Computed values

According to r²SCAN+rVV10, double perovskite Cs2NaScCl6 has a total spin moment of 0.00 μB/formula unit.

According to hybrid DFT (HSE06), Co2AgAl [No. 156] (remark: another spin order may be lower) has a net magnetic moment of 4.14 μB/formula unit.

At the r²SCAN+rVV10 level, CaThIr [No. 11] shows a net moment of 0.00 μB/formula unit.

At the hybrid DFT (HSE06) level, CaInFeF6 [No. 149] (remark: another spin order may be lower) shows a magnetic moment per formula unit of 5.00 μB.

At the r²SCAN+rVV10 level, LaAuSb [No. 194] shows a net magnetic moment of 0.00 μB/formula unit.

At the DFT (r2SCAN) level, C49 TiSi2 shows a net magnetic moment per f.u. of 0.00 μ_B.

According to PBEsol+SOC, VZr2Se3S3 [No. 1] (remark: another spin order may be lower) has a magnetic moment of 1.02 μB per formula unit.

At the DFT (r2SCAN) level, LiLaTc2O6 [No. 148] shows a total spin moment of 0.00 μB per formula unit.

According to HSE03, WCr2PtC [No. 123] has a net magnetic moment of 0.00 μB per formula unit.

At the DFT (r2SCAN) level, Sc11Mg9Ni4 [No. 65] (remark: the magnetic order is undecided) shows a net moment per formula unit of 1.58 μB.

At the DFT (PBE) level, GaTa4Te4Se4 [No. 216] shows a net magnetic moment of 0.45 μB per formula unit.

At the HSE06+D3(BJ) level, HfVSe3Te [No. 8] (remark: another spin order may be lower) shows a net magnetic moment per f.u. of 1.49 μ_B.

At the hybrid DFT (HSE06) level, GaN5 [No. 8] shows a total magnetic moment per formula unit of 0.00 μB.

According to MS-B86bl, Co4PdPt3 [Cm] (remark: another spin order may be lower) has a net magnetic moment of 9.55 μB/formula unit.

At the MS-B86bl level, Cr2Se2ClI [No. 25] shows a magnetic moment of 6.0 μB per formula unit.

According to OFR2, Ti4Fe4CoIr3In4 [P-43m] (remark: another spin order may be lower) has a total spin moment of 4.55 μB/formula unit.